First-principles data

Compound & Space group & Functional & Remark & Result \\
\hline
Sr2IrNbO6 & C2/m & r²SCAN + spin-orbit coupling & The undoped crystal's own electrons and holes change the coefficient by 10 μV/K or more up to 10¹⁸ per cm³ at 900 K, and the second set's often at heavier doping and lower temperature too. Those values hang on the gap, and on giving electrons and holes the same relaxation time. r2SCAN usually makes a gap too narrow. HSE06 gives these bands a gap of 2.55 eV & undoped conductivity σ divided by scattering time τ at 900 K 0.0039 ×10¹⁸ per Ω m s \\
SrTeSe$_2$ & Pm, No. 6 & HSE06 + spin-orbit coupling & - & undoped conductivity σ divided by scattering time τ at 600 K 0.0017 ×10¹⁸ per Ω m s; undoped conductivity σ divided by scattering time τ at 900 K 0.044 ×10¹⁸ per Ω m s \\
Sn$_2$TeSe$_6$ & C2/m, No. 12 & r²SCAN + spin-orbit coupling & The undoped crystal's own electrons and holes change the coefficient by 10 μV/K or more up to 10¹⁹ per cm³ at 600 K and up to 10²⁰ at 900 K, and the second set's often at heavier doping and lower temperature too. Those values, of which some even have their sign reversed, hang on the gap, and on giving electrons and holes the same relaxation time. r2SCAN usually makes a gap too narrow. HSE06 gives these bands a gap of 0.58 eV & lowest principal conductivity over scattering time at room temperature without doping 0.0033 ×10¹⁸ per Ω m s; lowest principal conductivity over scattering time at 600 K without doping 0.22 ×10¹⁸ per Ω m s; lowest principal conductivity over scattering time at 900 K without doping 1.1 ×10¹⁸ per Ω m s \\
TiPtSi & F$\bar{4}$3m, No. 216 & r²SCAN + spin-orbit coupling & The undoped crystal's own electrons and holes change the coefficient by 10 μV/K or more up to 10¹⁹ per cm³ at 900 K, and the second set's often at heavier doping and lower temperature too. Those values hang on the gap, and on giving electrons and holes the same relaxation time. HSE06 gives these bands a gap of 1.55 eV & undoped conductivity σ divided by scattering time τ at 600 K 0.0012 ×10¹⁸ per Ω m s; undoped conductivity σ divided by scattering time τ at 900 K 0.046 ×10¹⁸ per Ω m s \\
monoclinic InSe & C2/m & r²SCAN + spin-orbit coupling & - & ratio of electrical conductivity to relaxation time along the highest-conductivity axis at 600 K without doping 4.1e-05 ×10¹⁸ per Ω m s; ratio of electrical conductivity to relaxation time along the highest-conductivity axis at 900 K without doping 0.0053 ×10¹⁸ per Ω m s; undoped σ/τ along the second-best conducting axis at 600 K 2.3e-05 ×10¹⁸ per Ω m s; undoped σ/τ along the second-best conducting axis at 900 K 0.0031 ×10¹⁸ per Ω m s; lowest principal conductivity over scattering time at 600 K without doping 1.9e-05 ×10¹⁸ per Ω m s; lowest principal conductivity over scattering time at 900 K without doping 0.0024 ×10¹⁸ per Ω m s \\
NdPt3B & P4mm & r²SCAN + spin-orbit coupling & The undoped crystal's own electrons and holes change the coefficient by 10 μV/K or more up to 10²¹ per cm³ at 300 K, up to 10²¹ at 600 K and up to 10²¹ at 900 K, and the second set's often at heavier doping and lower temperature too. Those values, of which some even have their sign reversed, hang on the overlap, and on giving electrons and holes the same relaxation time. r2SCAN can close a real gap. In the DFT code and without spin-orbit coupling, HSE06 gives these bands no gap & undoped electrical conductivity over relaxation time along the a axis at room temperature 270 ×10¹⁸ per Ω m s; undoped electrical conductivity over relaxation time along the a axis at 600 K 270 ×10¹⁸ per Ω m s; undoped electrical conductivity over relaxation time along the a axis at 900 K 270 ×10¹⁸ per Ω m s; c-axis electrical conductivity per relaxation time σ/τ of the undoped material at room temperature 320 ×10¹⁸ per Ω m s; c-axis electrical conductivity per relaxation time σ/τ of the undoped material at 600 K 320 ×10¹⁸ per Ω m s; c-axis electrical conductivity per relaxation time σ/τ of the undoped material at 900 K 320 ×10¹⁸ per Ω m s \\
Sn$_3$TeS$_8$ & R$\bar{3}$m, No. 166 & HSE06 + spin-orbit coupling & - & undoped electrical conductivity over relaxation time along the a axis at 600 K 0.0014 ×10¹⁸ per Ω m s; undoped electrical conductivity over relaxation time along the a axis at 900 K 0.050 ×10¹⁸ per Ω m s; c-axis electrical conductivity per relaxation time σ/τ of the undoped material at 600 K 0.00064 ×10¹⁸ per Ω m s; c-axis electrical conductivity per relaxation time σ/τ of the undoped material at 900 K 0.024 ×10¹⁸ per Ω m s \\
ZnP & Pbca, No. 61 & r²SCAN + spin-orbit coupling & The undoped crystal's own electrons and holes change the coefficient by 10 μV/K or more up to 10¹⁸ per cm³ at 900 K, and the second set's often at heavier doping and lower temperature too. Those values hang on the gap, and on giving electrons and holes the same relaxation time. r2SCAN usually makes a gap too narrow. HSE06 gives these bands a gap of 1.41 eV & undoped conductivity σ divided by scattering time τ at 600 K 0.00040 ×10¹⁸ per Ω m s; undoped conductivity σ divided by scattering time τ at 900 K 0.022 ×10¹⁸ per Ω m s \\